Gd2Th4O11 (Cm, No. 8) / r²SCAN / unit cell volume: 515.8 Å³ / number of atoms in the cell: 34
RbY3S4 (R-3m, No. 166) / r2SCAN+rVV10 / volume of the unit cell (hexagonal axes, Z = 3): 569.3 Å³
Chevrel-phase MgMo3Se4 (P-1) / r²SCAN / conventional cell volume: 333.9 Å³ / number of formula units Z: 2
Re2C (P63/mmc, No. 194) / r2SCAN, at 300 K with vibrations / unit cell volume: 69.48 Å³ / number of formula units Z: 2 / volume per atom: 11.58 Å³
Ba3YN3 (C2/m, No. 12) / r²SCAN / cell volume (112 atoms): 3069 Å³
Rb2AuF (R-3m, No. 166) / DFT-LDA / conventional cell volume (hexagonal axes): 319.1 Å³ / number of atoms in the cell: 12 / volume per atom: 26.59 Å³
Hf3NbO8 (Pm-3m, No. 221) / MACE-MPA-0 (machine-learned potential) / unit-cell volume (12 atoms): 129.9 Å³
ordered AlAs0.75P0.25 (P-43m, No. 215) / r²SCAN / unit-cell volume (8 atoms): 177.9 Å³ / volume per atom: 22.23 Å³
lithium monoboride (Pn-3m, No. 224) / r²SCAN / unit cell volume (Z = 10): 193.0 Å³
Sr3Sc2O5Br2 (I4/mmm, No. 139) / r2SCAN0 / volume of the conventional unit cell: 424.1 Å³ / number of atoms in the cell: 24
Sr6AsP2At3 (C2/m, No. 12) / PET-MAD-S 1.6 (machine-learned potential) / volume of the unit cell: 1786 Å³ / number of atoms in the cell: 48
β-zirconium monosilicide / PET-MAD-S 1.6 (machine-learned potential) / volume of the conventional unit cell: 141.5 Å³ / number of atoms in the cell: 8
Ca3Cu2FeN4 (Pmmm, No. 47) / r²SCAN / unit cell volume: 141.8 Å³ / number of formula units Z: 1
KTlBeBr4 (P21/m, No. 11) / r2SCAN+rVV10 / volume of the unit cell (14 atoms): 414.0 Å³
Li7SrIn (Amm2, No. 38) / r²SCAN / cell volume: 438.8 Å³ / number of atoms in the cell: 18
Pt2HfAl (P63/mmc, No. 194) / r²SCAN / unit cell volume: 140.7 Å³ / number of atoms in the cell: 8
HfGa23Al8Sb32 (Imm2) / r2SCAN+rVV10 / unit-cell volume (128 atoms): 3695 Å³
nickel disilicide (Cmce, No. 64) / HSE / unit-cell volume: 301.0 Å³ / number of atoms in the cell: 24
TiPtSi4 (Amm2, No. 38) / GGA-PBEsol / volume of the unit cell (Z = 2): 168.2 Å³
AlBNP (P-6m2, No. 187) / MACE-MPA-0+D3(BJ) (machine-learned potential) (remark: doubtful: it relaxed to a cell whose proportions differ from the given one's by over 8%) / unit cell volume: 52.02 Å³ / number of atoms in the cell: 4 / volume per atom: 13.00 Å³
HgFe5O8 (I-4m2, No. 119) / PBE+U / volume of the unit cell (28 atoms): 336.0 Å³ / volume per atom: 12.00 Å³
Mg2InSbN4 (Pmn21, No. 31) / GGA-PBEsol / cell volume (16 atoms): 223.2 Å³
Sn2MgO2Cl2 (C2/m, No. 12) / r2SCAN+rVV10 / unit cell volume (Z = 2): 274.4 Å³
Sr2Mn2O5 (Pbam, No. 55) / r²SCAN / unit cell volume (18 atoms): 224.3 Å³
CaMgRb2F6 (Fm-3m) / GGA-PBE / conventional cell volume: 640.2 Å³ / number of atoms in the cell: 40 / volume per atom: 16.01 Å³
Ge2Se3 (R-3m, No. 166) / r2SCAN+D4 / volume of the unit cell (hexagonal axes): 333.9 Å³ / number of formula units Z: 3
Ti4Cu3 (I4/mmm, No. 139) / GGA-PBEsol / volume of the conventional unit cell (14 atoms): 200.0 Å³ / volume per atom: 14.28 Å³
SnHfSi2Se8 (Pmmm, No. 47) / SevenNet-0 (machine-learned potential) (remark: doubtful: it relaxed to a cell whose proportions differ from the given one's by over 8%) / cell volume: 325.8 Å³ / number of formula units Z: 1
La2NiGa7 (P-4m2, No. 115) / r²SCAN / unit-cell volume (Z = 1): 193.6 Å³
WAlN2 (P3m1, No. 156) / PET-OMat-S (machine-learned potential) / volume of the conventional unit cell (Z = 1): 44.92 Å³ / volume per atom: 11.23 Å³
YPd6Bi (P4/mmm) / r²SCAN / cell volume V (8 atoms): 137.8 Å³
Ba3Ti2ZrO9 (Cmmm, No. 65) / WC / conventional cell volume: 398.1 Å³ / number of formula units Z: 2 / volume per atom: 13.27 Å³